1. BaMg2PbSn (space group P4/nmm, no. 129): r²SCAN+rVV10 unit cell volume 299.0 Å³, number of formula units Z 2, volume per atom 29.90 Å³
2. Sr2YO3 (space group C2/m): PBEsol cell volume V (12 atoms) 184.8 Å³
3. Nb3V2 (space group Fmmm): r2SCAN (remark: doubtful: it relaxed to a cell whose proportions differ from the given one's by over 8%) cell volume 323.4 Å³, number of atoms in the cell 20
4. KHSe (space group R3m, no. 160): r2SCAN unit cell volume (hexagonal axes) 231.6 Å³, number of formula units Z 3
5. LaPtInGa2 (space group P4/nmm, no. 129): r2SCAN cell volume V 215.6 Å³, number of atoms in the cell 10
6. NiFe (space group Pm-3m, no. 221): MACE-MPA-0 (machine-learned potential) unit cell volume (Z = 1) 23.49 Å³
7. K2CdGeSe3S (space group Cm, no. 8): r2SCAN volume of the unit cell (16 atoms) 433.5 Å³, volume per atom 27.09 Å³
8. ordered In0.5Al0.5P0.25As0.75 (space group P-4m2, no. 115): r2SCAN cell volume 198.9 Å³, number of atoms in the cell 8, volume per atom 24.87 Å³
9. parawollastonite-type cadmium metasilicate: vdW-DF-cx unit-cell volume 765.0 Å³, number of formula units Z 12
10. Na7(HPO4)2(PO4) (space group Pmn21, no. 31): r2SCAN cell volume V 611.5 Å³, number of formula units Z 2
11. NpAu2Ge2 (space group I4/mmm): PBEsol (remark: not the ground state) conventional cell volume (10 atoms) 192.0 Å³
12. Al12Si (space group Im-3): PBEsol unit cell volume 434.2 Å³, number of atoms in the cell 26, volume per atom 16.70 Å³